DFT results

Al4InP4As (R3m) was studied in MS2, where its volume of the conventional unit cell (hexagonal axes, 30 atoms) equals 656.7 Å³.
LaLuO3 (lanthanum lutetium oxide) (P6_3/mmc) was studied in PBEsol, where its volume of the conventional unit cell (Z = 2) equals 158.3 Å³ and its volume per atom equals 15.83 Å³.
Within HSE06+D3, GaSF (P3m1) is found to have a volume of the conventional unit cell of 58.61 Å³ and a number of formula units Z of 1.
Within r2SCAN+rVV10, TaLiRb2O4 (P2/c) is found to have a volume of the conventional unit cell of 228.3 Å³ and a number of atoms in the cell of 16.
Within MACE-MPA-0 (machine-learned potential), SrTa2S6 (P-31m) is found to have a volume of the conventional unit cell of 226.4 Å³ and a number of atoms in the cell of 9.
Ga7P5As2 (R3m) was studied in GFN1-xTB (tight binding), where its volume of the conventional unit cell (hexagonal axes) equals 961.1 Å³ and its number of formula units Z equals 3.
Th12PdCs24Se35 (Cm) was studied in HSEsol, where its volume of the conventional unit cell (144 atoms) equals 5312 Å³.
Within r2SCAN, InMoRh2 (P4/mmm) is found to have a volume of the conventional unit cell of 61.88 Å³, a number of formula units Z of 1 and a volume per atom of 15.47 Å³.
NaNCO (R3m) was studied in r2SCAN, where its volume of the conventional unit cell (hexagonal axes) equals 165.3 Å³ and its number of formula units Z equals 3.
Within HSE06, Mo4Bi3AlN12 (C2) is found to have a volume of the conventional unit cell of 580.7 Å³, a number of atoms in the cell of 40 and a volume per atom of 14.52 Å³.
Within SCAN, V (vanadium metal) (Fm-3m) is found to have a volume of the conventional unit cell of 54.55 Å³ and a number of atoms in the cell of 4.
Ga2NiLa (Cmmm) was studied in PBEsol, where its volume of the conventional unit cell (16 atoms) equals 306.9 Å³ and its volume per atom equals 19.18 Å³.